Calculations on tetragonal H4Na2Pt (space group I4/mmm, tetragonal) with PBEsol, with HSE06's band energies yield a momentum relaxation time of holes of 2 fs, a hole mobility from full matrix elements, along the best axis of 2 cm²/(V s), a holes' density-of-states mass on HSE06's bands of 8.14 mₑ, a hole mobility along c, where the crystal is tetragonal, trigonal or hexagonal of 2 cm²/(V s), a size of the Seebeck coefficient with 10¹⁸ holes per cm³, by that model of 710 μV/K and a weighted hole mobility, the mobility times the density-of-states mass to the power 3/2 of 30 cm²/(V s).